SrZr(BO₃)₂ (R3̄, rhombohedral) by r²SCAN → bulk modulus divided by modulus of rigidity 2.27, vl 6.59 km s⁻¹, transverse wave speed cT 3.47 km s⁻¹, vm 3.88 km s⁻¹, Debye temp. 501 K, minimum lattice thermal conductivity 1.4 W/mK
Ra(IO₃)₂ (C2/c, monoclinic) by HSE06 → calculated smallest valence-to-conduction band separation at the same k-point 5.18 eV, calculated band gap with SOC 5.04 eV, calculated SOC-corrected minimum direct gap 5.12 eV
CsKPb₂As₂ (P3m1, trigonal) by r²SCAN+rVV10 → closest Pb–As contact distance 2.82 Å, closest K–As contact distance 3.24 Å, closest Cs–As contact distance 3.48 Å
CaTiSb₂ (R3m, rhombohedral) by r²SCAN → DOS within ~0.2 eV of EF 0.388 states/eV per atom, Fermi velocity averaged over the Fermi surface 3.921 10⁵ m/s
NaHF₂ (R3̄m, rhombohedral), free holes by HSE06 + SOC → S (300 K, doping 1e+18 cm⁻³) 795 μV K⁻¹, S (300 K, doping 1e+19 cm⁻³) 597 μV K⁻¹, S (300 K, doping 1e+20 cm⁻³) 399 μV K⁻¹, S (300 K, doping 1e+21 cm⁻³) 207 μV K⁻¹
Hf₄SiAs (P4/mcc, tetragonal) by r²SCAN → average interband dielectric loss factor ε″ over the 800–2500 nm band 27
C22H44N2O4 (P-1) by r²SCAN+rVV10 shifted to the HSE06 gap → direct absorption onset at α = 1 μm⁻¹ 7.11 eV, calculated offset of the absorption onset above the band gap 0.28 eV, direct absorption onset at α = 10 μm⁻¹ 7.19 eV, direct optical absorption coefficient α at λ = 589 nm 0.00 per μm, theoretical maximum power conversion efficiency of a 0.5 μm thick solar cell from direct absorption 0.0 %
LaZn3As3 (Pnma) by r²SCAN → density 6.22 g/cm^3, energy above the convex hull of competing phases -37 meV/atom, cohesive energy per atom 3.14 eV/atom
CsTlCuF6 (Imma) by r²SCAN → closest Cu–F contact distance 1.86 Å, closest Tl–F contact distance 2.15 Å, closest Cs–F contact distance 3.26 Å
LaY12In3 (P4/mmm) by r²SCAN → largest local spin moment inside an integration sphere 0.49 Bohr magnetons
TiNb4C4 (C2/m), spin-orbit: if heavy by phonons alone in r²SCAN, at 300 K → phonon-limited electrical resistivity at room temperature 21.77 μΩ-cm, electron λ_mfp (300 K, r2SCAN, any SOC correction applied) 8.8 nm
Th4Cm3O14 (C2/m) by r²SCAN → electron effective mass along b 4.0 m_e, electron effective mass me* at 7° to [101̄] 13 m_e, electron effective mass along a direction 26° from the reciprocal axis c* 29 m_e
B1 ZnO, free carriers (electrons) by HSE06 + SOC → S (900 K, doping 1e+18 cm⁻³) -448 μV K⁻¹, S (900 K, doping 1e+19 cm⁻³) -255 μV K⁻¹, S (900 K, doping 1e+20 cm⁻³) -95 μV K⁻¹
La₄Ti₉Si₄O₃₀ (C2/m, monoclinic) by r²SCAN+U → occupation n_3p per Si atom 0.9, DOS-weighted average of E − EF over occupied Si 3p states -7.50 eV, occupation n_2p per O atom 5.0, DOS-weighted average of E − EF over occupied O 2p states -5.49 eV
Ca₂HfTiO₆ (P2₁/c, monoclinic), at T = 600 K by r²SCAN → median heat-carrier MFP 10 nm, median group velocity vg of the heat carriers 3.2 km s⁻¹, median lifetime of heat-carrying phonons 2.6 ps
ZrW2NbC4 (C2/m) by SevenNet-0 (machine-learned potential) → ΔHf -0.34 eV/atom
Ta₂Ni₉Al (P4/mmm, tetragonal) by r²SCAN → N_5d(EF) of Ta in states/(eV·Ta atom) 1.09, N_3d(EF) of Ni in states/(eV·Ni atom) 0.40, N_3p(EF) of Al in states/(eV·Al atom) 0.48
PdPt3Te8 (C2/m) by r²SCAN+rVV10 → closest Pt–Te contact distance 2.69 Å, closest Pd–Te contact distance 2.70 Å
Rb2Li2HfS4 (C2/m) by r²SCAN + SOC → valence-band spin splitting 0.00 meV, valence-band spin-splitting coefficient α 0.00 eV Å, CB spin splitting 0.00 meV, conduction-band spin-splitting constant α 0.00 eV Å
Ti₄N₄SO (Cm, monoclinic) by PBEsol (remark: doubtful: the cell and its end members may not have kept one structure) → Ti₂N₂O–Ti₂N₂S mixing energy (Cmc21 endmembers as reference) 3.214 meV/atom
VRhPt₄ (Cmc2₁, orthorhombic) by r²SCAN → DOS at EF 0.79 per eV per atom
ScAlN2 (Pmc21), holes by r²SCAN + SOC → S (600 K, doping 1e+18 cm⁻³) 671 μV K⁻¹, S (600 K, doping 1e+19 cm⁻³) 474 μV K⁻¹, S (600 K, doping 1e+20 cm⁻³) 285 μV K⁻¹, S (600 K, doping 1e+21 cm⁻³) 140 μV K⁻¹
MgHg₄SeTe₄ (Imm2, orthorhombic) by r²SCAN+rVV10 (remark: doubtful: so small a gap may close between the k-points) → calculated bandgap 0.02 eV
Ca₂SnN₂ (Cmce, orthorhombic) by r²SCAN → ΔHf -0.82 eV/atom
RhPdZn₂ (Fm3̄m, cubic) by r²SCAN → DOS at EF 0.24 per eV per atom
K₃Cd₄F₁₂ (Im3̄, cubic) by r²SCAN → reflectance (λ = 450 nm) 2 %, reflectance (λ = 550 nm) 0.0 %, reflectance (λ = 633 nm) 1 %, reflectance (λ = 650 nm) 2 %
V2Ru (Cmcm) by r²SCAN → bare plasma frequency ωpl 4.98 eV, Fermi-surface rms average of vF 4.71 ×10⁵ m/s, resistivity–mean free path product (ρλ) 10.2 ×10⁻¹⁶ Ω m², min. plasma freq. 4.84 eV, maximum Drude plasma frequency 5.23 eV, resistivity × MFP along the best axis 9.34 ×10⁻¹⁶ Ω m²
NbMo₂S₃Se₃ (P3m1, trigonal) by r²SCAN+D3(BJ) → density 5.844 g/cm^3, nearest-neighbor distance averaged over all atoms 2.467 Å, lattice parameter a 3.289 Å, lattice constant c 18.74 Å, Mo-site bond length averaged over the 6 nearest neighbours 2.475 Å
C₁₅H₁₃F (Cc, monoclinic), S dopant on a F site by HSE06 → (+/0) level relative to the valence band maximum 0.14 eV, (+/0) level's depth below the conduction band minimum 4.09 eV, (0/-) level relative to the valence band maximum 2.48 eV, (0/-) level's depth below the conduction band minimum 1.75 eV
Zr3TiO8 (I-42m), (105) surface by r²SCAN → specific surface energy 1.44 J/m^2
W2MoGe2Si4 (Fmm2) by PET-OMat-S (machine-learned potential) → lowest zone-center optical phonon frequency (negative if imaginary) 116.7 1/cm
Zr2Mn2In (Cmmm) by r²SCAN → Js 0.91 T, spin polarisation P(EF) -2 %